DFT results

We ran HSE06 on the orthorhombic Ag2InSbS4(010) surface [Pmn21] (top layer Ag2S2, then Sb, from the bulk band edges) and found that its surface EA is 4.28 eV.
We ran r²SCAN on the hexagonal Nd(ClO4)3(10-10) surface [P63/m] (top layer a half layer of O, then a half layer of O and Cl, from the bulk band edges) (remark: 4f levels left out) and found that its surface EA is 3.53 eV.
We ran r²SCAN on the monoclinic HgGa2Se2(010) surface [C2/m] (film 7.5 angstroms in thickness) and found that its surface EA is 3.88 eV.
We ran r²SCAN on the monoclinic Sn2Nb2O7(010) surface [C2/m] (top layer Sn, then 2 O, from the bulk band edges) and found that its surface EA is 3.38 eV.
We ran HSE06 on the (10-1) surface of KC6HO4Cl2·2H2O [P21/c] (ending in H over O (out of CO), H (out of CHO2), KHO (out of KHOCl), Cl (out of KHOCl), H, CO, CHO2, CH2OCl, C, C2O, C2O, C, CH2OCl, CO2 (out of CHO2), C (out of CO) and KHOCl, from the bulk band edges) and found that its surface EA is 4.07 eV.
We ran HSE06 on the monoclinic In2GaAlSe6(001) surface [C2/c] (film 5.3 angstroms in thickness) and found that its surface EA is 3.74 eV.
When the orthorhombic Ta2Ni3S8(100) surface [Pbam] (top layer S, then Ni, S, S, Ta and S, from the bulk band edges) is calculated with HSE06, the surface EA is 5.02 eV.
We ran r²SCAN+U on the rhombohedral FeCrO3(10-11) surface [R-3] (top layer O, then Fe, from the bulk band edges) and found that its surface EA is 4.41 eV.